Q: What does LDA give for AgBrCl (P-1, triclinic)?
A: The energy of formation is -0.36 eV per atom.

Task: estimate the r2SCAN+U result for Li₄CrO₅ (F-43m, cubic).
Answer: energy of formation -2.02 eV per atom

Q: What does r²SCAN give for Ca3Al2Si4 (P-62m)?
A: The energy of formation is -0.41 eV per atom.

Task: estimate the r²SCAN result for Mo2Pt4NiSi5 (Pm).
Answer: energy of formation -0.48 eV per atom

Q: What does PW91 give for A15 V₃Co?
A: The energy of formation is -0.21 eV per atom.

Q: What does HSE give for LiCuS (R3)?
A: The energy of formation is -0.86 eV per atom.

Q: What does HSE06+D3 give for ThNBr (P4/nmm, tetragonal)?
A: The energy of formation is -2.19 eV per atom.

Q: What does r²SCAN give for Ni₆Be₂H₃ (P4/mmm, tetragonal)?
A: The energy of formation is -0.17 eV per atom.

Q: What does r2SCAN+rVV10 give for CaSiAs₂ (I-42d, tetragonal)?
A: The energy of formation is -0.70 eV per atom.

Task: estimate the r²SCAN result for Na₄SnO₃ (Cc, monoclinic).
Answer: energy of formation -1.54 eV per atom

Task: estimate the GGA-PBE result for ScNi4B (P6/mmm).
Answer: energy of formation -0.47 eV per atom

Q: What does r²SCAN give for CaCo2O4 (Pmmn)?
A: The energy of formation is -1.87 eV per atom.

Task: estimate the r2SCAN+U result for CuFeOF₃ (C2/m, monoclinic).
Answer: energy of formation -1.97 eV per atom

Q: What does GGA-PBEsol give for NaHoO₂ (R-3m, rhombohedral)?
A: The energy of formation is -2.88 eV per atom.

Q: What does LDA give for In₃Pb₄ (R-3m, rhombohedral)?
A: The energy of formation is 0.02 eV per atom.

Task: estimate the r2SCAN+rVV10 result for KBH4 (P42/nmc).
Answer: energy of formation -0.46 eV per atom
In the lab, KBH4 (Fm-3m) shows a formation enthalpy of -55.5 kcal/mol (298 K).

Task: estimate the r²SCAN result for MgNi₄O₅ (I4/m, tetragonal).
Answer: energy of formation -1.54 eV per atom

Q: What does r²SCAN give for Be₅Pt (F-43m, cubic) (remark: doubtful: it includes the strain energy of another functional's geometry)?
A: The energy of formation is -0.49 eV per atom.

Q: What does r²SCAN give for Rb₄SnO₄ (P-1, triclinic)?
A: The energy of formation is -1.62 eV per atom.

Q: What does SevenNet-0+D3(BJ) (machine-learned potential) give for Hf2Ti2N4Br3Cl (Pm)?
A: The energy of formation is -1.75 eV per atom.

Task: estimate the r²SCAN result for NaZnPO4 (Cmcm).
Answer: energy of formation -2.23 eV per atom

Q: What does r²SCAN give for KSCN (Pm, monoclinic)?
A: The energy of formation is -0.49 eV per atom.
In experiments on KSCN (Pbcm), the formation enthalpy is -200.16 kJ/mol (298 K).

Task: estimate the r2SCAN+rVV10 result for TlAl3Te5 (P21).
Answer: energy of formation -0.49 eV per atom

Q: What does r²SCAN give for Ni₃Pb₂Bi₂ (R-3m, rhombohedral)?
A: The energy of formation is 0.17 eV per atom.